Computed values

According to sX-LDA, Ag$_{2}$PtSc [P4/mmm] (pressure: 10 GPa) has a computed E$_{g}$ of 0.00 eV.

At the r²SCAN+rVV10 level, a cubic carbon(100)/zinc indium selenide (100) junction shows a shortest interatomic distance across the interface of 1.93 Å.

According to r²SCAN+rVV10, ML platinum ditelluride supported on ruthenium(10-11) has an unrelaxed work of separation W$_{sep}$ of 2.008 J m-2, a monolayer–substrate separation of 2.233 Å, a work function Φ of the contact of 5.124 eV and a VL shift on addition of the two-dimensional layer of -0.407 eV.

At the r2SCAN meta-GGA level, Sc$_{5}$NS$_{4}$ [I4/m] shows a reflectance (λ = 450 nm) of 12 %, a reflectance (λ = 550 nm) of 33 %, a reflectance (λ = 633 nm) of 51 % and a reflectance (λ = 650 nm) of 55 %.

At the r2SCAN meta-GGA level, the (1 1 -1) face of ZrNF [P2$_{1}$/c] (terminated by F over N, from the bulk band edges) shows a VBM depth below vacuum of 5.61 eV.

According to r2SCAN meta-GGA, NiLaP [P6$_{3}$/mmc] has a normalized first moment of the occupied P 3p projected density of states about E$_{F}$ of -3.51 eV.

At the B1WC level, Al$_{2}$GaAs$_{3}$ [Pmn2$_{1}$] shows a computed E$_{g}$ of 2.13 eV.

According to vdW-DF-C09, a neutral missing sulfur atom (VS) (site 6 of 7) in ReMo$_{3}$S$_{7}$Te [Pm] (24-atom simulation cell, with respect to the elemental phases) (remark: doubtful: it includes the strain energy of another functional's geometry) has an energy of formation of 3.66 eV.